Simulation summary

cubic RhSb₃ (space group No. 204) by PBEsol, at 300 K with vibrations, on the crystal relaxed again in that -> unit cell volume 796.5 Å³, number of formula units Z 8
monoclinic Ti₆BN₃ (space group No. 11) by r2SCAN meta-GGA -> unit cell volume (Z = 2) 227.8 Å³
Si4GeC3 (space group P-43m) by TM -> unit cell volume 99.94 Å³, number of formula units Z 1, volume per atom 12.49 Å³
orthorhombic CuAu₃ (space group No. 65) by r2SCAN meta-GGA -> unit cell volume 128.3 Å³, number of formula units Z 2, volume per atom 16.04 Å³
Hf3ZrNbC3N2 (space group Imm2) by PET-MAD-S 1.6 (machine-learned potential) -> unit cell volume (Z = 2) 240.9 Å³
cubic Al₄CaSr (space group No. 216) by r2SCAN meta-GGA -> unit cell volume 536.6 Å³, number of atoms in the cell 24, volume per atom 22.36 Å³
cubic Os₂TiSi (space group No. 225) by r2SCAN meta-GGA -> unit cell volume 216.3 Å³, number of atoms in the cell 16
monoclinic Ni₄Co₄RuCu (space group No. 10) by DFT (PBEsol) -> unit cell volume (10 atoms) 108.6 Å³, volume per atom 10.86 Å³
monoclinic ZrSi₂N₄ (space group No. 6) by MACE-MPA-0+D3(BJ) (machine-learned potential) -> unit cell volume 166.3 Å³, number of atoms in the cell 14
Hf4Si3AsTe4 (space group P-42m) by r2SCAN meta-GGA -> unit cell volume 280.9 Å³, number of atoms in the cell 12
cubic VNiK₂F₆ (space group No. 225) by r2SCAN+U -> unit cell volume (40 atoms) 540.0 Å³
cubic MgLi₂Ge (space group No. 216) by revTPSS -> unit cell volume 264.6 Å³, number of formula units Z 4
Pt (space group Fm-3m) by GFN1-xTB (tight binding) -> unit cell volume (4 atoms) 69.13 Å³, volume per atom 17.28 Å³
hexagonal Co₂Nb (space group No. 194) by PET-OMat-S (machine-learned potential) -> unit cell volume (12 atoms) 152.0 Å³
cubic Pb₃Sr (space group No. 221) by SCAN -> unit cell volume 122.9 Å³, number of formula units Z 1
tetragonal V₂SbO₆ (space group No. 136) by r2SCAN+U -> unit cell volume (Z = 2) 190.6 Å³
monoclinic BiSbSi₂O₇ (space group No. 5) by SevenNet-0+D3(BJ) (machine-learned potential) -> unit cell volume (22 atoms) 297.9 Å³
rhombohedral AlCuTe₂ (space group No. 166) by PET-OMAD-S (machine-learned potential) -> unit cell volume (hexagonal axes, Z = 3) 259.9 Å³
tetragonal BaCsP (space group No. 129) by r2SCAN meta-GGA -> unit cell volume (6 atoms) 258.4 Å³
tetragonal TiRb₂Cl₅ (space group No. 123) by r2SCAN meta-GGA -> unit cell volume 247.0 Å³, number of formula units Z 1
rhombohedral BiSc₂SbO₆ (space group No. 146) by HSE06 hybrid DFT -> unit cell volume (hexagonal axes) 442.6 Å³, number of formula units Z 3
trigonal Mg₃Ag₂C₉Cl₈ (space group No. 164) by r2SCAN+rVV10 -> unit cell volume (44 atoms) 748.9 Å³, volume per atom 17.02 Å³
chalcopyrite InLiS₂ (space group No. 122) by DFT (PBEsol) -> unit cell volume 358.3 Å³, number of atoms in the cell 16
tetragonal Zn₈SeTe₇ (space group No. 111) by PET-MAD-S 1.6 (machine-learned potential) -> unit cell volume 444.0 Å³, number of formula units Z 1
monoclinic FeLiF₄ (space group No. 5) by r2SCAN+U -> unit cell volume 259.9 Å³, number of formula units Z 4
AlFeNi2C (space group P4/mmm) by SevenNet-l3i5 (machine-learned potential) -> unit cell volume 53.53 Å³, number of formula units Z 1
trigonal Au₃PdNaC₆N₆ (space group No. 149) by DFT (PBEsol) -> unit cell volume 275.9 Å³, number of atoms in the cell 17, volume per atom 16.23 Å³
HgSe (space group P42/mnm) by Stillinger-Weber (force field) -> unit cell volume (Z = 4) 242.4 Å³
monoclinic Al₂In₃N₅ (space group No. 5) by r2SCAN meta-GGA -> unit cell volume (20 atoms) 265.0 Å³, volume per atom 13.25 Å³
tetragonal CuPdSi₂ (space group No. 123) by MACE-MPA-0 (machine-learned potential) -> unit cell volume 53.87 Å³, number of atoms in the cell 4
rhombohedral Tl₃SbS₃ (space group No. 160) by DFT (PBE) -> unit cell volume (hexagonal axes) 636.0 Å³, number of atoms in the cell 21
tetragonal Cu₄Ni₅Rh (space group No. 123) by SOGGA -> unit cell volume (10 atoms) 109.9 Å³